Computed values

At the r2SCAN level, Zn2GeSiAs4 in I-4 shows an avg. Bader charge (Zn) of 0.58 e, an avg. Bader charge (Ge) of 0.53 e, an avg. Bader charge (Si) of 1.30 e and an avg. Bader charge (As) of -0.75 e.

According to r²SCAN+U, FeHgTlF6 in P-31c has an avg. Bader charge (Tl) of 0.94 e, an avg. Bader charge (Hg) of 1.34 e, an avg. Bader charge (Fe) of 2.13 e and an avg. Bader charge (F) of -0.74 e.

At the r²SCAN+U level, CoNiZnF6 in P-31c shows an avg. Bader charge (Zn) of 1.52 e, an avg. Bader charge (Ni) of 1.53 e, an avg. Bader charge (Co) of 1.55 e and an avg. Bader charge (F) of -0.76 e.

At the r2SCAN level, Zn5NiZr in P4/mmm shows an avg. Bader charge (Zr) of 1.39 e, an avg. Bader charge (Ni) of -0.56 e and an avg. Bader charge (Zn) of -0.17 e.